DFT results

1. Li6Zn3N4 [P-3m1, no. 164], elements: metals: r²SCAN energy of the cheapest swap of two unlike atoms 0.37 eV